| compound | space group | method | remark | unit cell volume (hexagonal axes, 12 atoms) [Å³] |
|---|---|---|---|---|
| CsErTe2 | R-3m | DFT-PBEsol | not the ground state | 453.1 |